Calculated properties

1. TaBiPb2O6 (space group P4/mmm): PET-OMat-S (machine-learned potential) conventional cell volume (10 atoms) 157.3 Å³, volume per atom 15.73 Å³
2. NiCo3Rh2Ti2 (space group Fmmm): PET-MAD-S 1.6 (machine-learned potential) conventional cell volume (32 atoms) 387.8 Å³, volume per atom 12.12 Å³
3. YIrAl11 (space group C2/m): DFT (r2SCAN) conventional cell volume (Z = 2) 432.6 Å³
4. GaAlAsSb (space group Pmm2): DFT-LDA conventional cell volume (4 atoms) 100.4 Å³